DFT results

Bi2OClF3 (P-1) / r2SCAN+rVV10 / total magnetic moment: 0.00 μB per formula unit
Co4Ni (I4/m) / DFT-LDA / total magnetic moment per formula unit: 6.88 μ_B
chromium(II) fluoride (CrF2) (P21/c) / GGA-PBE (remark: in its own antiferromagnetic order) / magnetic moment: 0.00 μB per formula unit
GeMoO5 (P4/n) / r2SCAN+rVV10 / total magnetic moment per formula unit: 0.00 μB
CaPu3Br8 (R-3m) / r2SCAN+rVV10 / magnetic moment: 18.0 μB per formula unit
MnB2O4 (C2/c) / r2SCAN meta-GGA / total spin moment: 0.00 μB per formula unit
Cs3Y2I9 (R-3c) / r2SCAN meta-GGA / net magnetic moment: 0.00 μB per formula unit
Pd5Sn (Cmme) / r2SCAN meta-GGA / total magnetic moment per formula unit: 0.00 μB
scandium chromite (ScCrO3) (P213) / r2SCAN+U / net moment per formula unit: 0.00 μB
Zn2GeN2 (P1) / r2SCAN meta-GGA / magnetic moment: 0.00 μB per formula unit
CoRhAl (F-43m) / DFT-LDA (remark: another spin order may be lower) / magnetic moment per formula unit: 1.98 μB
W2V2SeTe7 (P3m1) / GGA-PBEsol (remark: another spin order may be lower) / total spin moment: 1.72 μB/formula unit
Ba2LuRuO6 (Fm-3m) / HSE06 hybrid DFT / total spin moment: 0.00 μB per formula unit
Fe7Si2O12 (C2/c) / HISS / net magnetic moment: 30.00 μB per formula unit
RaPd2As2 (P4/mmm) / r2SCAN meta-GGA / magnetic moment per formula unit: 0.00 μB
Ca3Fe2TiO8 (P21) / PBE+U / total spin moment per formula unit: 0.00 μB